Simulation summary

According to r2SCAN with HSE06 band edges, an O substitutional on As (OAs) in Be₂Si₂As₃P [C2] (2a position (0, 0.24, 0), optimal growth conditions for forming this defect) has a formation energy E_f of the defect with charge +1 for a Fermi level at the top of the valence band of 2.49 eV, a formation energy E_f of the defect with charge -1 for a Fermi level at the top of the valence band of 4.68 eV and a formation energy E_f of the defect with charge -2 for a Fermi level at the top of the valence band of 6.85 eV.
At the r2SCAN with HSE06 band edges level, a H interstitial defect (Hᵢ) in BaAuSF [Cmme] (growth conditions most conducive to defect formation) shows a formation energy E_f of the defect with charge +1 for a Fermi level at the top of the valence band of 0.87 eV, a formation energy E_f of the defect with charge 0 for a Fermi level at the top of the valence band of 2.23 eV and a formation energy E_f of the defect with charge -1 for a Fermi level at the top of the valence band of 3.63 eV.
At the r2SCAN with HSE06 band edges level, a Sb substitutional on Sn (SbSn) in alpha-BaSn(PO₄)₂ (growth conditions most conducive to defect formation) shows a formation energy E_f of the defect with charge +1 for a Fermi level at the top of the valence band of -3.06 eV and a formation energy E_f of the defect with charge -1 for a Fermi level at the top of the valence band of 4.39 eV.
At the r2SCAN with HSE06 band edges level, an O vacancy (VO) in SrGaO(BO₃) [Pbam] (8i, frac. coords. 0.01 0.23 0.3, growth conditions minimizing the defect's E_form) (remark: further charges may be stable; By its imaginary polar vibration the perfect crystal would distort at 0 K, and these numbers are for the undistorted form) shows a formation energy E_f of the defect with charge +2 for a Fermi level at the top of the valence band of -4.80 eV, a formation energy E_f of the defect with charge +1 for a Fermi level at the top of the valence band of -0.58 eV and a formation energy E_f of the defect with charge 0 for a Fermi level at the top of the valence band of 1.81 eV.
At the r2SCAN with HSE06 band edges level, a Sn substitutional on Bi (SnBi) in Sr₂Bi₂O₅ [P2₁/m] (2e site at (0.62, 0.25, 0.04), most favorable growth conditions for the defect) shows a formation energy E_f of the defect with charge 0 for a Fermi level at the top of the valence band of 1.77 eV and a formation energy E_f of the defect with charge -1 for a Fermi level at the top of the valence band of 3.43 eV.
According to r2SCAN+rVV10 with HSE06 band edges, Li on Cd's site in Cd2GeSiAs4 [I-4] (site 2c at 0 0.5 0.25, in the growth that favours it most) has a formation energy E_f of the defect with charge 0 for a Fermi level at the top of the valence band of 0.84 eV and a formation energy E_f of the defect with charge -1 for a Fermi level at the top of the valence band of 0.85 eV.
According to r2SCAN with HSE06 band edges, a Si substitutional on B (SiB) in cesium fluoborate (CsBF₄) [Pnma] (growth conditions most conducive to defect formation) has a formation energy E_f of the defect with charge +1 for a Fermi level at the top of the valence band of -5.05 eV, a formation energy E_f of the defect with charge 0 for a Fermi level at the top of the valence band of 1.80 eV and a formation energy E_f of the defect with charge -1 for a Fermi level at the top of the valence band of 9.42 eV.
According to r2SCAN with HSE06 band edges, a native Zn interstitial (Znᵢ) in MgZn₇O₈ [P3m1] (growth conditions most conducive to defect formation) (remark: further charges may be stable) has a formation energy E_f of the defect with charge 0 for a Fermi level at the top of the valence band of 3.50 eV.
At the r2SCAN+rVV10 with HSE06 band edges level, Te vacancy in trigonal Te [P3121] (in the growth that favours it most) (remark: further charges may be stable) shows a formation energy E_f of the defect with charge +2 for a Fermi level at the top of the valence band of 1.63 eV, a formation energy E_f of the defect with charge +1 for a Fermi level at the top of the valence band of 1.36 eV, a formation energy E_f of the defect with charge 0 for a Fermi level at the top of the valence band of 1.24 eV, a formation energy E_f of the defect with charge -1 for a Fermi level at the top of the valence band of 1.48 eV and a formation energy E_f of the defect with charge -2 for a Fermi level at the top of the valence band of 1.59 eV.
According to r2SCAN with HSE06 band edges, a Sr antisite on the Zn site (SrZn) in strontium zincate (SrZnO₂) [Pnma] (growth conditions most conducive to defect formation) (remark: further charges may be stable) has a formation energy E_f of the defect with charge 0 for a Fermi level at the top of the valence band of 1.58 eV.
At the r2SCAN with HSE06 band edges level, a Mo substitutional on Pb (MoPb) in lead zirconate titanate 50/50 (Pb₂ZrTiO₆) [R3m] (3a position (0, 0, 0), optimal growth conditions for forming this defect) shows a formation energy E_f of the defect with charge +4 for a Fermi level at the top of the valence band of -4.94 eV, a formation energy E_f of the defect with charge +3 for a Fermi level at the top of the valence band of -3.21 eV, a formation energy E_f of the defect with charge +2 for a Fermi level at the top of the valence band of -1.26 eV, a formation energy E_f of the defect with charge -1 for a Fermi level at the top of the valence band of 7.17 eV, a formation energy E_f of the defect with charge -3 for a Fermi level at the top of the valence band of 13.71 eV and a formation energy E_f of the defect with charge -4 for a Fermi level at the top of the valence band of 17.16 eV.
At the r2SCAN+rVV10 with HSE06 band edges level, a native In interstitial (Inᵢ) in ScInSe₂ [R3m] (growth conditions most conducive to defect formation) shows a formation energy E_f of the defect with charge +1 for a Fermi level at the top of the valence band of 0.78 eV, a formation energy E_f of the defect with charge 0 for a Fermi level at the top of the valence band of 0.37 eV and a formation energy E_f of the defect with charge -1 for a Fermi level at the top of the valence band of 0.38 eV.
At the r2SCAN+rVV10 with HSE06 band edges level, a C substitutional on Sb (CSb) in Al₂SbAs [P4̄m2] (growth conditions most conducive to defect formation) shows a formation energy E_f of the defect with charge 0 for a Fermi level at the top of the valence band of 1.74 eV and a formation energy E_f of the defect with charge -1 for a Fermi level at the top of the valence band of 1.79 eV.
At the r2SCAN+rVV10 with HSE06 band edges level, a S substitutional on O (SO) in C₁₇H₁₇ClN₂O₃ [P1̄] (chemical potentials from equilibrium with the compound's decomposition products, position 2i, (x, y, z) = (0.13, 0.06, 0.26)) (remark: further charges may be stable) shows a formation energy E_f of the defect with charge 0 for a Fermi level at the top of the valence band of 0.09 eV.
According to r2SCAN with HSE06 band edges, a native O interstitial (Oᵢ) in PtIn₆Ge₂O₉ [Fm3̄m] (growth conditions most conducive to defect formation) has a formation energy E_f of the defect with charge -2 for a Fermi level at the top of the valence band of 5.97 eV.
According to r2SCAN with HSE06 band edges, an O vacancy (VO) in lanthanum zirconium oxide (La₂Zr₂O₇) [C2/m] (Wyckoff 2c, x = 0, y = 0, z = 0.5, in the chemical potential limit that most favors the defect) has a formation energy E_f of the defect with charge +2 for a Fermi level at the top of the valence band of -6.11 eV, a formation energy E_f of the defect with charge +1 for a Fermi level at the top of the valence band of -2.84 eV, a formation energy E_f of the defect with charge 0 for a Fermi level at the top of the valence band of 1.22 eV, a formation energy E_f of the defect with charge -1 for a Fermi level at the top of the valence band of 6.30 eV, a formation energy E_f of the defect with charge -2 for a Fermi level at the top of the valence band of 11.66 eV and a formation energy E_f of the defect with charge -3 for a Fermi level at the top of the valence band of 17.51 eV.
At the r2SCAN with HSE06 band edges level, a Li substitutional on Hg (LiHg) in Hg₂Ge₂AsP₃ [C2] (growth conditions most conducive to defect formation) shows a formation energy E_f of the defect with charge 0 for a Fermi level at the top of the valence band of 0.74 eV and a formation energy E_f of the defect with charge -1 for a Fermi level at the top of the valence band of 0.74 eV.
According to r2SCAN with HSE06 band edges, a native Zn interstitial (Znᵢ) in zinc carbodiimide (ZnCN₂) [I4̄2d] (chemical potential limit: equilibrium with host decomposition phases) (remark: further charges may be stable) has a formation energy E_f of the defect with charge +2 for a Fermi level at the top of the valence band of -2.71 eV, a formation energy E_f of the defect with charge +1 for a Fermi level at the top of the valence band of 0.85 eV and a formation energy E_f of the defect with charge 0 for a Fermi level at the top of the valence band of 2.70 eV.
At the r2SCAN with HSE06 band edges level, a Ge antisite on the Bi site (GeBi) in Bi₂GeO₅ [Cmc2₁] (growth conditions most conducive to defect formation) shows a formation energy E_f of the defect with charge +3 for a Fermi level at the top of the valence band of -1.46 eV, a formation energy E_f of the defect with charge 0 for a Fermi level at the top of the valence band of 2.79 eV and a formation energy E_f of the defect with charge -1 for a Fermi level at the top of the valence band of 4.78 eV.
At the r2SCAN with HSE06 band edges level, a Be antisite on the Ge site (BeGe) in Ag₂BeGeS₄ [I4̄] (growth conditions most conducive to defect formation) (remark: further charges may be stable) shows a formation energy E_f of the defect with charge +2 for a Fermi level at the top of the valence band of 2.39 eV, a formation energy E_f of the defect with charge 0 for a Fermi level at the top of the valence band of 1.96 eV and a formation energy E_f of the defect with charge -2 for a Fermi level at the top of the valence band of 3.62 eV.
According to r2SCAN with HSE06 band edges, a Se substitutional on As (SeAs) in löllingite (iron diarsenide) (growth conditions most conducive to defect formation) has a formation energy E_f of the defect with charge +1 for a Fermi level at the top of the valence band of -0.38 eV and a formation energy E_f of the defect with charge 0 for a Fermi level at the top of the valence band of 0.25 eV.
At the r2SCAN with HSE06 band edges level, a S antisite on the C site (SC) in Al₂CS [P4̄m2] (growth conditions most conducive to defect formation) (remark: further charges may be stable; Its formation energy is below zero at every Fermi level, so either the crystal takes up this defect in bulk, or a competing phase that would limit it isn't listed) shows a formation energy E_f of the defect with charge +2 for a Fermi level at the top of the valence band of -2.81 eV, a formation energy E_f of the defect with charge +1 for a Fermi level at the top of the valence band of -1.78 eV and a formation energy E_f of the defect with charge 0 for a Fermi level at the top of the valence band of -0.63 eV.
At the r2SCAN+rVV10 with HSE06 band edges level, an As antisite on the Ga site (AsGa) in CuAu-ordered Ga₂SbAs [P4̄m2] (growth conditions most conducive to defect formation) (remark: further charges may be stable) shows a formation energy E_f of the defect with charge +2 for a Fermi level at the top of the valence band of 1.61 eV, a formation energy E_f of the defect with charge +1 for a Fermi level at the top of the valence band of 1.55 eV and a formation energy E_f of the defect with charge 0 for a Fermi level at the top of the valence band of 1.82 eV.
According to r2SCAN with HSE06 band edges, a Mg substitutional on Cu (MgCu) in CuBSe₂ [Pna2₁] (growth conditions most conducive to defect formation) has a formation energy E_f of the defect with charge +1 for a Fermi level at the top of the valence band of 0.68 eV, a formation energy E_f of the defect with charge 0 for a Fermi level at the top of the valence band of 3.07 eV and a formation energy E_f of the defect with charge -1 for a Fermi level at the top of the valence band of 4.71 eV.
According to r2SCAN+rVV10 with HSE06 band edges, a Li substitutional on Mg (LiMg) in Sr₂MgBiSb [Cmc2₁] (growth conditions most conducive to defect formation) has a formation energy E_f of the defect with charge 0 for a Fermi level at the top of the valence band of 0.76 eV and a formation energy E_f of the defect with charge -1 for a Fermi level at the top of the valence band of 0.79 eV.
At the r2SCAN+rVV10 with HSE06 band edges level, Al on Si's site in stannite Cu2CdSiTe4 [I-42m] (in the growth that favours it most) shows a formation energy E_f of the defect with charge 0 for a Fermi level at the top of the valence band of 0.62 eV and a formation energy E_f of the defect with charge -1 for a Fermi level at the top of the valence band of 0.66 eV.
At the r2SCAN with HSE06 band edges level, a Ni vacancy (VNi) in Ni₂Sc₂O₇ [Fd3̄m] (chemical potential limit: equilibrium with host decomposition phases) shows a formation energy E_f of the defect with charge +3 for a Fermi level at the top of the valence band of 2.50 eV, a formation energy E_f of the defect with charge +1 for a Fermi level at the top of the valence band of 4.06 eV, a formation energy E_f of the defect with charge 0 for a Fermi level at the top of the valence band of 5.07 eV, a formation energy E_f of the defect with charge -1 for a Fermi level at the top of the valence band of 6.41 eV, a formation energy E_f of the defect with charge -2 for a Fermi level at the top of the valence band of 8.80 eV and a formation energy E_f of the defect with charge -3 for a Fermi level at the top of the valence band of 10.90 eV.
According to r2SCAN with HSE06 band edges, O vacancy in La2Pd2O5 [P42/m] (site 2e at 0 0 0.25, in the growth that favours it most) (remark: further charges may be stable) has a formation energy E_f of the defect with charge +2 for a Fermi level at the top of the valence band of -0.52 eV.
At the r2SCAN+rVV10 with HSE06 band edges level, N on O's site in C9H8O4S [P-1] (site 2i at 0.21 0.93 0.62, in equilibrium with the phases into which the crystal would decompose) (remark: further charges may be stable) shows a formation energy E_f of the defect with charge -1 for a Fermi level at the top of the valence band of 3.81 eV.
At the r2SCAN with HSE06 band edges level, a Pr substitutional on Ca (PrCa) in titanite (calcium titanosilicate) [C2/c] (growth conditions most conducive to defect formation) (remark: further charges may be stable) shows a formation energy E_f of the defect with charge +1 for a Fermi level at the top of the valence band of -4.18 eV.
According to r2SCAN with HSE06 band edges, a F substitutional on O (FO) in scheelite yttrium orthoniobate (growth conditions most conducive to defect formation) has a formation energy E_f of the defect with charge +1 for a Fermi level at the top of the valence band of -3.05 eV and a formation energy E_f of the defect with charge 0 for a Fermi level at the top of the valence band of 1.08 eV.
According to r2SCAN with HSE06 band edges, interstitial O in ilmenite-type CuVO3 [R-3] (in the growth that favours it most) has a formation energy E_f of the defect with charge 0 for a Fermi level at the top of the valence band of 3.64 eV and a formation energy E_f of the defect with charge -2 for a Fermi level at the top of the valence band of 4.87 eV.